ScMg8Au6 (space group R-3)
functional: DFT-r2SCAN
remark: metallic, and in good metals electrons carry most of the heat
Pugh's ratio B/G: 2.41
P-wave velocity VP: 3.88 km s⁻¹
transverse acoustic velocity: 2.00 km s⁻¹
Debye sound velocity vD: 2.24 km s⁻¹
ΘD: 245 K
κ_min: 0.59 W/m·K

Ti3V3Pt2 (space group R32)
functional: DFT-r2SCAN
orbital-resolved DOS at EF for Ti 3d (eV⁻¹ per Ti atom): 0.58
orbital-resolved DOS at EF for V 3d (eV⁻¹ per V atom): 0.90
orbital-resolved DOS at EF for Pt 5d (eV⁻¹ per Pt atom): 0.20